DFT results

formula & symmetry & theory & result & experiment \\
\hline
NpHCl6 & P-1 & r2SCAN+rVV10 & largest spin moment within a sphere 2.14 μB & - \\
Fr$_{2}$S$_{5}$U$_{2}$ & Cmce, no. 64 & r2SCAN+rVV10 & largest spin moment within a sphere 1.87 μB & - \\
CoTi2Se4 & C2/m & DFT-r2SCAN & largest spin moment within a sphere 1.84 μB & - \\
Co$_{2}$O$_{4}$Si & Imma, no. 74 & r2SCAN+U & largest spin moment within a sphere 2.62 μB; best other order less best altermagnet -7.0 meV per magnetic atom & Co2O4Si (olivine, Pnma): ordered moment = 3.86 μB (single crystal, for Co, 2.5 K, Co1 site (0,0,0), total moment, single-crystal neutron diffraction) \\